Computed values

crystal	space group	case	method	result
SrThP2S8	P42/mbc	temp. 600 K	r2SCAN+rVV10	phonon thermal conductivity in the a direction inside one 100 nm grain 0.59 W/(m K); κ_L ∥ b (within one 100 nm grain) 0.59 W/(m K); phonon thermal conductivity in the c direction inside one 100 nm grain 0.88 W/(m K)
Mg2AgBr5	Cmcm	-	vdW-DF2	mean atomic volume 29.8 Å^3/atom
WMn2Si	Fm-3m	-	r2SCAN meta-GGA	stiffness matrix element C44 158.8 GPa; Hill-averaged Poisson ratio 0.277; polycrystalline longitudinal sound velocity 6.747 km s⁻¹; transverse sound velocity v_t of the polycrystalline aggregate 3.747 km s⁻¹; Debye temperature Θ_D from the average sound velocity 544.1 K
BaBi2Al4O12	I4/m	temp. 300 K	r2SCAN meta-GGA	third- to second-order force ratio F_3/F_2 in percent at classical thermal displacements 13; percent of heat-carrying phonon scattering due to four-phonon processes 7; coherence contribution to lattice thermal conductivity in percent 8
SrCdGe	Pnma	electrons	HSE06+SOC	S (900 K, doping 1e+18 cm⁻³) -42 μV/K; S (900 K, doping 1e+19 cm⁻³) -45 μV/K; S (900 K, doping 1e+20 cm⁻³) -67 μV/K; S (900 K, doping 1e+21 cm⁻³) -91 μV/K
Pd3Au2	P21/m	-	r2SCAN meta-GGA	⟨q_Bader⟩(Pd) 0.07 e; ⟨q_Bader⟩(Au) -0.10 e
Bi6MgO4(AsO4)4	P-1	-	r2SCAN meta-GGA	electron DOS effective mass 2.2 m0; effective conduction band density of states (300 K) 8e+19 cm⁻³; energy separation to the next conduction band 0.10 eV; hole effective mass m_h* 5.0 m0; m_dh* 6.7 m0; effective density of states in the valence band at 300 K 4.4e+20 cm⁻³
TiPdAu2	Pmmn	-	r2SCAN meta-GGA	maximum local moment m_max 0.37 Bohr magnetons; saturation magnetization 0.00 T; Fermi-level spin polarization magnitude 0.00 %; energy gain of the FM state over the most stable alternative spin configuration -6 meV per magnetic atom
C5H3CdN5O2	P21/c	-	r2SCAN+rVV10	m_dh* 6.6 m0; effective density of states in the valence band at 300 K 4.2e+20 cm⁻³; energy offset between the first and second valence bands 0.00 eV
C16H12N2O4PbS	P-1	-	r2SCAN+rVV10	E_f -0.26 eV/atom
Gd2OS2	P21/c	temp. 600 K	r2SCAN meta-GGA	lattice thermal conductivity 1.9 W/(m K); phonon thermal conductivity of the isotopically pure crystal 1.9 W/(m K); lattice thermal conductivity of a polycrystal with 100 nm grains 1.5 W/(m K); lattice heat diffusivity 0.92 mm²/s; ρc_v 2.01 MJ/(m³ K); heat-capacity-weighted anharmonic linewidth-to-frequency ratio in percent 3.6
La5Sn2O12	C2/m	-	r2SCAN meta-GGA	tin electric field gradient (V_zz) 6.11 ×10²¹ V/m²; EFG asymmetry parameter η at the Sn site 0.69
ZrPt2Ag	I4/mmm	-	r2SCAN meta-GGA	unscreened plasma energy of the conduction electrons 4.70 eV; unscreened plasma energy (minimum over polarisation directions) 4.26 eV; lowest bulk plasmon energy 11.94 eV; interband absorption edge 0.76 eV; percentage of solar radiation absorbed by an opaque slab 46 %; visible light transmittance of a 10 nm film 17 %
Sr4Ga2Bi5	P2/m	-	r2SCAN+rVV10	ε′(633 nm) 0.40; ε_2 at 633 nm 14
LiIrPt2	Cmmm	-	r2SCAN meta-GGA	reflectivity at 450 nm 69 %; reflectivity at 550 nm 75 %; reflectivity at 633 nm 76 %; reflectivity at 650 nm 77 %
K2Y2PuS6	C2/m	-	r2SCAN+rVV10	average electron effective mass 8.10 m0